First-principles data

K3SbSe4 in R3c by PET-OMat-S (machine-learned potential) → unit cell volume (hexagonal axes) 1639 Å³, number of formula units Z 6, volume per atom 34.15 Å³
SnPtS3Se in P3m1 by PBE+D3(BJ) → unit cell volume (6 atoms) 127.2 Å³